Calculated properties

| compound | space group | theory | cell volume (10 atoms) [Å³] |
|---|---|---|---|
| BiSb3STe5 | Pm | MACE-MPA-0+D3(BJ) (machine-learned potential) | 308.3 |